Computed values

Al4Au3Cu7 [C2/m, No. 12] by r²SCAN → spectral width of the indefinite-permittivity range 0.00 eV, ⟨ε2^inter⟩ (800–2500 nm) 26
Co2BiF9 [C2, No. 5] by r²SCAN+U shifted to the HSE06 gap → zero-frequency electronic refractive index 1.71, electronic dielectric constant 2.94, index of refraction at 589 nm 1.77, double refraction at long wavelengths 0.088, birefringence (λ = 589 nm) 0.110, Abbe number (νd) 16
FeMn3Ti2 [R-3m, No. 166] by PBEsol → frequency of the lowest Γ-point optical mode (negative values denote imaginary frequencies) 184.3 cm-1
Cr4CuGeS8 [F-43m, No. 216] by r²SCAN → nearest-neighbour bond length d(Cu–S) 2.30 angstrom, nearest-neighbour bond length d(Ge–S) 2.37 angstrom, nearest-neighbour bond length d(Cr–S) 2.38 angstrom
SrLa2ZnO5 [I4/mcm] by r²SCAN+D3(BJ)-ATM → mh* (harmonic average over directions) 1.068 mₑ, max. Γ phonon freq. (computed cell) 651.2 cm-1
SnLa3LiS7 [P6_3, No. 173] by r²SCAN → avg. Bader charge (Li) 0.89 e, avg. Bader charge (La) 1.96 e, avg. Bader charge (Sn) 1.60 e, avg. Bader charge (S) -1.20 e
K2YUSe4 [P2/m] by r²SCAN+rVV10 → convex hull distance ΔE_hull 5 meV/atom, cohesive energy per atom 4.71 eV atom⁻¹, mass per unit volume 5.07 g/cc, E_form (SOC) -1.824 eV atom⁻¹
Sr2Al2GeO7 [P21] by r²SCAN → formation energy from the elements -3.02 eV atom⁻¹
Au3Zr5 [P6_3/mcm, No. 193] by r²SCAN → total spin moment M_spin with spin–orbit coupling (SOC) 1.55 μB per formula unit
AlGaCoO4 [P4_1, No. 76], at a temperature of 600 K by r²SCAN+U → cutoff frequency for 50% of the phonon heat transport 76 cm-1, cutoff frequency for 90% of the phonon heat transport 138 cm-1
Ge5Se7 [C2/m] by MACE-MPA-0 (machine-learned potential) (remark: doubtful: it relaxed to a cell whose proportions differ from the given one's by over 8%) → volume per atom 27.4 Å³/atom
WMoRu6 [P-6m2] by r²SCAN → volume per atom 14.0 Å³/atom
MgCdSn2P4 [I-4] by r²SCAN+rVV10 → wavenumber shift per unit pressure of the highest-lying mode 8.7 cm-1/GPa, −∂ln ν/∂ln V for the topmost phonon mode 1.55, smallest Gruneisen parameter of phonon modes at 50 cm-1 and above -1.6, volumetric elastic modulus 66 GPa
Al5InP6 [R3, No. 146] by HSE06 → mass per unit volume 2.832 g/cc, average distance from each atom to its closest neighbor 2.381 angstrom, lattice parameter a 6.776 angstrom, lattice constant c 19.27 angstrom, ⟨d⟩ from the Al site to its 4 NNs 2.377 angstrom
MgBa3Ge2O8 [P-3m1, No. 164] by r²SCAN (remark: has imaginary modes) → electronic dielectric constant 3.45, refractive index n 1.86, optical birefringence 0.062, electronic zero-frequency reflectivity R(0) 0.090, electronic polarizability 22.5 Å³ per formula unit, highest polar LO phonon frequency 873 cm-1
Al2WTi3 [P4/mmm, No. 123] by r²SCAN → bulk modulus B0 141 GPa